DFT results

Hf4ZrSe5Te5 (P3m1); r²SCAN+rVV10; volume of the unit cell 421.3 Å³; number of formula units Z 1
Li2MgPtSi (R3m); r2SCAN; unit cell volume (hexagonal axes, 15 atoms) 225.0 Å³